Calculated properties

* InGaSb2(100) (P-4m2) [zincblende (110)]/copper gallium sulfide (110) (I-42d) junction: r2SCAN+rVV10 with HSE06 band edges band offset VBM(InGaSb2) − VBM(CuGaS2) 1.05 eV, band offset CBM(InGaSb2) − CBM(CuGaS2) -1.02 eV
* monoclinic lanthanum gallium nitride La4Ga2N (space group C2/m, monoclinic): r²SCAN shear elastic modulus 24.7 GPa, elastic modulus 64.0 GPa, Poisson ratio (ν) 0.30, volumetric mass density 6.32 g cm⁻³, K 51.7 GPa, elastic anisotropy (universal index) 0.81
* monoclinic copper barium tin sulfide (space group C2, monoclinic): r²SCAN incompressibility 39 GPa
* La4AsP2Te (space group P2/m): r2SCAN+rVV10 Re(ε) at 633 nm 8.9, ε2 at 633 nm 6.1
* (01-11)-oriented trigonal cesium sodium molybdenum oxide Cs3NaMo2O8 surface (space group P-3m1, trigonal), outermost layer half a layer of Cs, subsurface O, from the bulk band edges: HSE surface EA 0.2 eV
* triclinic K4P2PdS8 (space group P-1, triclinic), valence-band holes: r2SCAN + spin-orbit coupling S (600 K, doping 1e+18 cm⁻³) 757 μV/K, S (600 K, doping 1e+19 cm⁻³) 559 μV/K, S (600 K, doping 1e+20 cm⁻³) 361 μV/K, S (600 K, doping 1e+21 cm⁻³) 166 μV/K
* orthorhombic tantalum niobium vanadium nitride TaNbVN3 (space group Amm2, orthorhombic): r²SCAN heat of formation -1.3 eV atom⁻¹
* monoclinic potassium europium iodide KEu2I5 (space group P21/c, monoclinic): r2SCAN+rVV10 K RMS displacement per axis at 0 K 0.076 Å, Eu RMS displacement per axis at 0 K 0.043 Å, I RMS displacement per axis at 0 K 0.047 Å
* CsCeS2 (space group R-3m), (0001) surface: r²SCAN (remark: may be polar) surface energy σ 0.8 J/m^2
* RbYS2 (space group R-3m), Ba on Rb's site, in the growth that favours it most: r2SCAN+rVV10 with HSE06 band edges formation energy E_f of the defect with charge +1 for a Fermi level at the top of the valence band -2.55 eV, formation energy E_f of the defect with charge 0 for a Fermi level at the top of the valence band 0.64 eV
* amorphous hafnium zirconium lanthanum aluminum oxynitride (Hf0.39Zr0.27La0.26Al0.08O0.877N0.635): r2SCAN+rVV10 (remark: a learned potential made the glass; this method failed its lab check; its conductivities tend to be low) kAF (T = 100 K) 0.379 W/(m K), kAF (T = 150 K) 0.515 W/(m K), kAF (T = 200 K) 0.616 W/(m K), kAF (T = 250 K) 0.689 W/(m K), kAF (T = 400 K) 0.805 W/(m K), kAF (T = 500 K) 0.841 W/(m K)
* monoclinic strontium tellurite (space group C2, monoclinic): r²SCAN elastic tensor component C46 2.4 GPa